Computed values

Within r2SCAN+U and HSE06, Ni₃O₁₆Te₂Ti₃ (space group Cm) is found to have a C44 of 44.8 GPa, a C55 of 53.8 GPa, a C66 of 64.4 GPa, a C15 of 15.6 GPa, a C25 of 7.9 GPa and a C35 of 14.8 GPa. Within DFT (r2SCAN), AgCaSb (space group P6̄m2) is found to have a ΔH_f of -0.76 eV atom⁻¹. Cu₃F₄H₂O₂ (space group P2₁/c) was studied in DFT (r2SCAN), where its O local moment equals 0.03 μB. Within r2SCAN+rVV10, MnS2 (space group R-3m) (+1.2% biaxial strain in the (0001) plane) is found to have an a of 3.391 Å, a c lattice constant of 18.49 Å, a mass density of 3.222 g cm⁻³, an average nearest-neighbour interatomic distance of 2.347 Å, a shortest bond length from S to its first coordination sphere of 2.347 Å and a d_max from S to its first coordination shell of 2.347 Å. As measured, unstrained MnS2 (pyrite, Pa-3) has a density of 3.4816 g/cm³ (301 K, X-ray diffraction). Within r2SCAN+rVV10, the (11-20) surface of Ni2AuSn2 (space group P3m1) (6.4 Å film) is found to have a WF of 4.67 eV. an Ag(111)/NaCl(110) stack was studied in r2SCAN+rVV10 with HSE06 band edges, where its Φ_Bn equals 2.87 eV. As measured, Ag on NaCl has a Schottky barrier for electrons of 4.3 eV (single crystal, evaporated Ag on cleaved face, from threshold wavelength only, internal photoemission). Within r2SCAN with HSE06 band edges, interstitial H in IrPTe (space group Pbca) is found to have a (+/−) charge transition level above the VBM of 1.16 eV and a (+/−) charge transition level below the CBM of 0.38 eV. CsCoRhS3 (space group P21/m) was studied in r2SCAN shifted to the HSE06 gap, where its long-wavelength refractive index equals 2.74, its high-frequency dielectric constant equals 7.51, its 589 nm refractive index equals 3.72, its long-wavelength Δn equals 0.660, its birefringence at 589 nm equals 2.303 and its direct absorption onset at α = 1 μm⁻¹ equals 2.13 eV. Within r2SCAN+rVV10, Hf₅Te₄(110) on Sr₂Ta₂O₇(010) is found to have a shortest interfacial contact distance of 2.14 Å and a dipole potential step across the interface of 0.42 eV. Within r2SCAN+rVV10, LaLi₂PuSe₄ (space group P2/m) is found to have a nearest-neighbour bond length d(Li–Se) of 2.85 Å, a nearest-neighbour bond length d(Pu–Se) of 2.93 Å and a nearest-neighbour bond length d(La–Se) of 2.98 Å. Within r2SCAN with HSE06 band edges, a vacancy on the Bi sublattice in AgBiCl₂S (space group Cmcm) (optimal growth conditions for forming the defect) is found to have a defect formation energy with E_F halfway between the VBM and CBM of 0.92 eV. Within r2SCAN with HSE06 band edges, a N-on-Se substitution in Cu₂GeHgS₂Se₂ (space group C2) (optimal growth conditions for forming the defect) is found to have a defect formation energy with E_F halfway between the VBM and CBM of 2.90 eV. Within r2SCAN+U, FeO₁₄P₄V (space group P1) is found to have a C11 of 159 GPa, a C12 of 51.2 GPa, a C13 of 35.7 GPa, a C22 of 120 GPa, a C23 of 63.9 GPa and a C33 of 105 GPa. C₁₂H₁₆Br₂N₂Na₂O₇S₂ (space group C2) was studied in r2SCAN+rVV10, where its ⟨q_Bader⟩(Br) equals 0.08 e. Mn₃Te₆Tl₂ (space group C2/m) was studied in r2SCAN+rVV10, where its net magnetic moment μ equals 1.02 μB/atom. KPbDyBr6 (space group P-31c) was studied in r2SCAN+rVV10, where its nearest-neighbour bond length d(Dy–Br) equals 2.79 Å, its nearest-neighbour bond length d(Pb–Br) equals 3.02 Å and its nearest-neighbour bond length d(K–Br) equals 3.24 Å. Within PET-OMat-S (machine-learned potential), Ba₂SSe₂ (space group P1̄) is found to have a G_H of 16.35 GPa, a VRH-averaged elastic modulus E of 42.49 GPa, a highest phonon frequency at q = 0 for the cell used in the calculation of 239.6 cm^-1, a Poisson's ratio ν_H in the Hill approximation of 0.299, a longitudinal sound velocity v_l (polycrystalline) of 3.544 km/s and a v_t (polycrystal) of 1.896 km/s. AgAsO₆Se (space group P312) (T/K = 300) was studied in DFT (r2SCAN), where its third- to second-order force ratio F_3/F_2 in percent at classical thermal displacements equals 11, its percentage contribution of four-phonon processes to the scattering of heat-carrying phonons equals 11 and its tunnelling contribution as a percentage of thermal conductivity equals 4. GaInSe₃TeZn (space group P1) (uniaxial [100] strain of -1.2%) was studied in DFT (r2SCAN), where its electron band mass equals 0.16 m_0. Within PET-MAD-S 1.6+D3(BJ) (machine-learned potential), ordered Sr₀.₅Ca₀.₅Te (space group R3̄m) is found to have a lattice thermal conductivity (κ_xx + κ_yy + κ_zz)/3 at 300 K of 6.578 W m⁻¹ K⁻¹, a κ_lat ⊥ c at 300 K of 6.273 W m⁻¹ K⁻¹, a lattice contribution to the c-axis thermal conductivity at 300 K of 7.188 W m⁻¹ K⁻¹ and an average lattice thermal conductivity of the isotopically pure crystal at 300 K of 6.782 W m⁻¹ K⁻¹. Within r2SCAN + SOC, holes in diindium pentatelluride (In₂Te₅) (space group C2/m) (remark: The undoped crystal's own electrons and holes change the coefficient by 10 μV/K or more up to 10¹⁹ per cm³ at 900 K, and the second set's often at heavier doping and lower temperature too. Those values hang on the gap, and on giving electrons and holes the same relaxation time. r2SCAN usually makes a gap too narrow) is found to have an absolute Seebeck coefficient S(T = 900 K) at doping level N = 1e+18 cm⁻³ of 206 uV/K, an absolute Seebeck coefficient S(T = 900 K) at doping level N = 1e+19 cm⁻³ of 494 uV/K, an absolute Seebeck coefficient S(T = 900 K) at doping level N = 1e+20 cm⁻³ of 313 uV/K and an absolute Seebeck coefficient S(T = 900 K) at doping level N = 1e+21 cm⁻³ of 139 uV/K. La2Pt3In4 (space group Pnma) was studied in DFT (r2SCAN), where its ⟨q_Bader⟩(La) equals 1.61 e, its ⟨q_Bader⟩(Pt) equals -1.51 e and its ⟨q_Bader⟩(In) equals 0.32 e. Cu₃Pd (space group I4/mmm) was studied in DFT-LDA (remark: doubtful: it includes the strain energy of another functional's geometry), where its ΔH_f equals -0.07 eV atom⁻¹. Within DFT (r2SCAN), Rh₅SnZn₂ (space group I4/mmm) is found to have a total DOS at the Fermi energy calculated with SOC of 0.51 per eV per atom.